Calculated properties

[r2SCAN] tetragonal TaPd5Cu2 (space group I4/mmm, #139): unscreened plasma energy of the conduction electrons = 3.39 eV, minimum unscreened ħω_p over polarizations = 3.22 eV, energy of the lowest-lying plasmon = 8.92 eV, LSPR quality factor −ε′/ε″ (λ = 633 nm) = 0.01, total solar absorptance of an opaque surface = 39 %, T_vis of a 10 nm film = 14 %
[r2SCAN] La2WN4 (space group Fddd): Bader volume averaged over La sites = 20.2 Å3, Bader volume averaged over W sites = 12.5 Å3, Bader volume averaged over N sites = 16.6 Å3
[r2SCAN] orthorhombic SrMg5Si2 (space group Immm, #71): Si 3p electron count per atom (filled states) = 4.4, centroid of the occupied Si 3p PDOS (EF = 0) = -2.61 eV
[r2SCAN] tetragonal Ba2Pt4InAs3 (space group P-4m2, #115): ρλ product along the least favorable axis = 48.6 ×10⁻¹⁶ Ω m²
[r2SCAN] cubic Sc12Pt6Bi (space group Im-3, #204): plasma energy ħω_p = 1.61 eV, root-mean-square Fermi velocity = 2.17 ×10⁵ m/s, ρ·λ = 46.3 ×10⁻¹⁶ Ω m²
[r2SCAN with HSE06 band edges] monoclinic SrGa2O4 (space group P21/c, #14), magnesium incorporated on the gallium sublattice, Wyckoff 4e, x = 0.4, y = 0.63, z = 0.59: zero-phonon line (ZPL) for electron capture at q = 0 = 2.97 eV, lattice relaxation energy for electron capture by the 0 charge state = 1.53 eV, mean phonon energy ħω for electron capture at q = 0 = 49 meV, lower bound on the HR factor for electron capture at charge 0 = 31.3, classical electron capture barrier ΔEb (initial charge 0) = 0.34 eV, photoluminescence peak energy for radiative recombination of a conduction-band electron with the defect in charge state 0 = 1.44 eV
[r2SCAN] rhombohedral SrPd2Ge (space group R-3m, #166): unscreened plasma energy of the conduction electrons = 6.32 eV, minimum unscreened ħω_p over polarizations = 2.33 eV, energy of the lowest-lying plasmon = 10.52 eV, LSPR quality factor −ε′/ε″ (λ = 633 nm) = 0.62, total solar absorptance of an opaque surface = 37 %, T_vis of a 10 nm film = 50 %
[r2SCAN + SOC] Ag4Hg3Sn2Se9 (space group P1) (remark: The undoped crystal's own electrons and holes change the coefficient by 10 μV/K or more up to 10¹⁸ per cm³ at 600 K and up to 10¹⁹ at 900 K, and the second set's often at heavier doping and lower temperature too. Those values, of which some even have their sign reversed, hang on the gap, and on giving electrons and holes the same relaxation time. r2SCAN usually makes a gap too narrow. HSE06 gives these bands a gap of 0.95 eV): Seebeck coefficient S of the undoped material in its most conductive direction at 300 K = -385 uV/K, Seebeck coefficient S of the undoped material in its most conductive direction at 600 K = -266 uV/K, Seebeck coefficient S of the undoped material in its most conductive direction at 900 K = -210 uV/K, 300 K undoped thermopower along the axis of second-highest σ = -826 uV/K, 600 K undoped thermopower along the axis of second-highest σ = -426 uV/K, 900 K undoped thermopower along the axis of second-highest σ = -283 uV/K
[r2SCAN+rVV10] orthorhombic Mg2SiO4 (100) on a hexagonal CdS (10-10) substrate: ideal work of separation = 0.685 J/m^2, d_min (film–substrate) = 2.21 Å, dipole potential step across the interface = -1.37 eV
[r2SCAN] rhombohedral La4Mg3Al (space group R-3m, #166): absorption cross section per particle volume (C_abs/V) for a small sphere immersed in water, 400 to 700 nm = 17 μm²/μm³, absorption cross section per particle volume (C_abs/V) for a small sphere immersed in water, 700 to 1350 nm = 4.5 μm²/μm³
[r2SCAN] monoclinic Hf3Zr2Sb2 (space group C2/m, #12): average interband ε₂ between 800 and 2500 nm = 31
[r2SCAN with HSE06 band edges] MgSi2B12 (space group Pnma), interstitial H, in the growth that favours it most: E_f(q = +1, EF = E_VBM) = 0.50 eV, E_f(q = 0, EF = E_VBM) = 2.53 eV, E_f(q = -1, EF = E_VBM) = 4.17 eV
[r2SCAN] double perovskite Ba2MnMoO6 (space group Fm-3m): ρ_calc = 6.32 g/cc, energy relative to the most stable decomposition products = -17 meV/atom, cohesive energy (E_coh) = 5.68 eV per atom
[r2SCAN+U] monoclinic SrMoSiO5 (space group C2/c, #15): effective mass of electrons along the crystallographic c axis = 0.90 mₑ, electron effective mass perpendicular to the bc plane = 14 mₑ
[HSE06 + SOC] tetragonal Cs2SrV4O12 (space group P4/mmm, #123), mobile holes (h⁺): thermoelectric power at 900 K and a carrier density of 1e+18 cm⁻³ = 794 uV/K, thermoelectric power at 900 K and a carrier density of 1e+19 cm⁻³ = 596 uV/K, thermoelectric power at 900 K and a carrier density of 1e+20 cm⁻³ = 398 uV/K, thermoelectric power at 900 K and a carrier density of 1e+21 cm⁻³ = 209 uV/K
[r2SCAN] Ca2AlSn (space group P21/m): elastic tensor component C44 = 35.4 GPa, elastic tensor component C55 = 21.6 GPa, elastic tensor component C66 = 32.7 GPa, elastic tensor component C15 = -8.0 GPa, elastic tensor component C25 = 0.2 GPa, elastic tensor component C35 = 1.2 GPa
[r2SCAN] Sr2CuZn5 (space group Cmcm): hyperbolic window width = 0.00 eV, average interband ε₂ between 800 and 2500 nm = 55
[r2SCAN] Ta6CrRu (space group I4/mmm): average Ta Bader charge = 0.27 e, average Cr Bader charge = -0.11 e, average Ru Bader charge = -1.51 e
[r2SCAN] AgMgZnF6 (space group C2/c): nearest-neighbour Zn–F distance = 1.94 Å, nearest-neighbour Mg–F distance = 1.95 Å, nearest-neighbour Ag–F distance = 2.12 Å
[r2SCAN+rVV10] orthorhombic CsBaAsS4 (space group Pnma, #62): band gap pressure coefficient = -88.4 meV/GPa, theoretical band gap volume deformation potential = 2.14 eV, theoretical direct band gap deformation potential ∂Eg,dir/∂ln V = 2.16 eV, bulk modulus B = 24.2 GPa
[r2SCAN+rVV10] fcc Pd (100) on a tetragonal LaCuOSe (102) substrate (remark: this method failed a lab check: work of separation): ideal work of separation = 1.82 J/m^2
[DD-RSH-CAM] monoclinic NaY(PO4)F (space group C2/m, #12), fluorine-site vacancy (remark: further charges may be stable): (+1/0) level relative to the valence band maximum = 7.57 eV, donor ionization energy (+1/0) = 2.41 eV, acceptor ionization energy (0/−1) = 8.33 eV, (0/−1) level's depth below the conduction band minimum = 1.64 eV
[r2SCAN+rVV10] monoclinic Tl2TcI4Br2 (space group C2/m, #12): centre of gravity of the occupied I 5p states with respect to the top of the valence band = -1.69 eV, Br 4p electron count per atom (filled states) = 5.3, centre of gravity of the occupied Br 4p states with respect to the top of the valence band = -2.27 eV
[r2SCAN+rVV10] body-centered tetragonal In (110) on a trigonal Si3N4 (10-10) substrate (remark: this method failed a lab check: work of separation): ideal work of separation = 1.64 J/m^2